{"compound": "Li2SnF6", "space_group": "P-31m", "method": "DFT (PBEsol)", "unit cell volume (Z = 1) [Å³]": 97.39}
{"compound": "CdSc2S4", "space_group": "I-4", "method": "DFT (PBE)", "unit cell volume (14 atoms) [Å³]": 386.1, "volume per atom [Å³]": 27.58}